- Ga3VO7 (space group R3m, rhombohedral): DFT (r2SCAN) largest eigenvalue of κ_lat (r2SCAN, phonon BTE, T = 300 K) 4.24 W/(m K)
- CeHIBr (space group P-3m1, trigonal): r²SCAN+rVV10 effective density of states at the valence band edge at 300 K 2.5e+21 cm⁻³, VB1–VB2 splitting in the spin channel of the VBM 0.00 eV, energy spacing ΔE between the α- and β-spin valence-band tops 1.66 eV
- Sr2Sb2O2Se3 (space group C2/m, monoclinic): r²SCAN + SOC (remark: The undoped crystal's own electrons and holes change the coefficient by 10 μV/K or more up to 10¹⁸ per cm³ at 900 K, and the second set's often at heavier doping and lower temperature too. Those values hang on the gap, and on giving electrons and holes the same relaxation time. r2SCAN usually makes a gap too narrow. HSE06 gives these bands a gap of 1.12 eV) thermopower S (undoped, T = 600 K) -17 uV/K, thermopower S (undoped, T = 900 K) 22 uV/K
- ordered Sn0.5Ge0.2Si0.3 (space group R3m, rhombohedral), under 3 GPa pressure: PET-MAD-S 1.6 (machine-learned potential) lowest ω_opt(Γ) (< 0 if imaginary) 26.66 cm^-1
- MnFe4Ga (space group P-1, triclinic), (11-1) slab: DFT (r2SCAN) specific surface energy 2.1 J m⁻²
- Tl2SeOF4 (space group Cmcm, orthorhombic): r²SCAN+rVV10 effective electron mass in the c direction 0.29 m₀, electron effective mass m_e* along the a direction 0.56 m₀, electron effective mass along b 1.4 m₀
- mikasaite (iron(III) sulfate): r²SCAN+U (remark: without LO-TO splitting) top zone-centre optical mode 1254 cm^-1
- Cu2MnInS4 (space group I-42m): DFT (r2SCAN) number of 5p electrons per indium atom in filled states 1.6, number of 3p electrons per sulfur atom in filled states 4.9, occupied S 3p band center relative to the Fermi level -3.64 eV
- KTlCdSnTe4 (space group I222): DFT (r2SCAN) hole effective mass m_h* harmonically averaged over directions 0.664 m₀, G_VRH 12.17 GPa, E_Hill 30.54 GPa, Poisson's ratio ν_H in the Hill approximation 0.255, polycrystalline longitudinal elastic wave velocity v_l 2.494 km s⁻¹
- double perovskite Ca3OsO6: DFT (r2SCAN) (remark: the magnetic order is undecided) magnetization M 0.2 Bohr magnetons per atom
- BaUPO2 (space group Cmcm): DFT (r2SCAN) m*_DOS (electrons) 2.6 m₀, N_C (300 K) 1e+20 cm⁻³, energy separation to the next conduction band of the same spin 0.31 eV, effective mass of holes 24 m₀, hole DOS mass m_dh 18 m₀, effective density of states at the valence band edge at 300 K 2e+21 cm⁻³
- Ba3NbTi2O9 (space group P-3m1, trigonal): PBEsol+DMFT maximum dynamically screened moment of a d shell in the paramagnetic state 0.142 μB, highest instantaneous on-site magnetic moment of the d electrons 1.415 μB
- CuIn5Se8 (space group F-43m, cubic): r²SCAN+rVV10 atomic volume 25 Å^3/atom
- Ba2TiSi2O8 (space group P4bm, tetragonal): DFT (r2SCAN) B/G 2.22, compressional wave velocity 5.73 km s⁻¹, shear sound velocity 3.04 km s⁻¹, average elastic wave velocity v_m 3.40 km s⁻¹, Debye temperature 413 K, minimum lattice thermal conductivity κ_min 1.1 W/(m K)
- ordered CdSe0.5Te0.5 (space group I-42d, tetragonal), under 1.5 GPa pressure: WC atomic volume 30 Å^3/atom
- wurtzite beryllium sulphide, under 4 GPa pressure: DFT (LDA) atomic volume 13 Å^3/atom
- BaLaCuSe3 (space group Pnma, orthorhombic): r²SCAN+rVV10 stiffness matrix element C44 36.3 GPa, stiffness matrix element C55 20.6 GPa, stiffness matrix element C66 28.0 GPa
- C10H10N4NiS4 (space group C2/c, monoclinic): r²SCAN+rVV10 electric field gradient V_zz at Ni -13.5 ×10²¹ V/m², η of the EFG at Ni 0.09, modulus of the nickel nuclear quadrupole coupling e²Qq/h 52.8 MHz, highest-frequency Ni NQR line 26.4 MHz
- Na3SrEu2Sb2As (space group Amm2, orthorhombic): r²SCAN+rVV10 Eu spin moment magnitude (with SOC) 6.87 μB, net spin moment with SOC 13.95 μB per formula unit
- wurtzite copper(I) hydride, (11-20) slab, outermost layer CuH, subsurface CuH: DFT (r2SCAN) isotropic surface stress f (tensile positive) 0.2 N/m
- MgTa2Ir3Sb3 (space group Cc, monoclinic), point defect V_Sb, Wyckoff position 4a (0.24, 0.08, 0.76): hybrid DFT (HSE06) (-1/-2) CTL above the VBM 0.93 eV, (-1/-2) CTL below the CBM 0.59 eV, (-2/-3) CTL above the VBM 1.08 eV, (-2/-3) CTL below the CBM 0.44 eV
- ordered Sr0.5Ca0.5Te2 (space group P4/nbm, tetragonal): hybrid DFT (HSE06) theoretical smallest direct gap 1.72 eV, theoretical band-gap energy (incl. SOC) 0.69 eV, theoretical lowest direct energy gap with spin–orbit effects 1.66 eV
- Y4InCBi (space group Cmcm, orthorhombic): DFT (r2SCAN) volume-specific absorption cross-section σ_abs/V of a small sphere in H₂O (400–700 nm) 16 μm²/μm³, volume-specific absorption cross-section σ_abs/V of a small sphere in H₂O (700–1350 nm) 5.5 μm²/μm³
- Ba2MgAu3Bi4 (space group P-4m2): r²SCAN+rVV10 unscreened free-carrier plasma energy ħω_p 3.58 eV, minimum unscreened plasma energy over polarizations 0.84 eV, position of the lowest plasmon resonance 11.10 eV, solar-weighted absorptance of an optically thick sample 49 %, luminous transmittance of a 10 nm thick film 26 %, spectral width of the indefinite-permittivity range 0.07 eV
- SrSbO3 (space group P21/c, monoclinic): DFT (r2SCAN) atomic volume 14 Å^3/atom
- lithium sodium carbonate (space group P-62m, hexagonal): DFT (r2SCAN) maximum electronic contribution to the Pockels coefficient 0.35 pm/V
- orthorhombic AlGaN2(100) [wurtzite (11-20)] grown on cubic ZnS(110): r²SCAN+rVV10 interfacial work of separation 0.90 J m⁻², smallest cross-interface atomic separation 2.00 Å, interface dipole potential -0.17 eV
- 1T-chromium diselenide: r²SCAN+rVV10 mean imaginary part of the interband dielectric function from 800 to 2500 nm 13
- VF3 (space group P21/c): r²SCAN+U Curie point T_c 50 K, mean-field transition temperature T_MF 71 K, Curie–Weiss θ 71 K, magnon bandwidth 38 meV, quadratic spin-wave dispersion coefficient 40 meV Å², exchange stiffness A 0.63 pJ/m
- orthorhombic Ta3I7(110)/monoclinic As2Te3(100): r²SCAN+rVV10 with HSE06 band edges valence band offset of Ta3I7 with respect to As2Te3 -0.41 eV, conduction band offset of Ta3I7 with respect to As2Te3 0.17 eV
- Zr2Zn3Al (space group Pmm2, orthorhombic), (111) slab: DFT (r2SCAN) r2SCAN molecular adsorption energy of NH3 -1.27 eV
- CrAs4 (space group C2/c): DFT (r2SCAN) mean Bader basin volume V_Bader of Cr 11.6 Å³, mean Bader basin volume V_Bader of As 22.3 Å³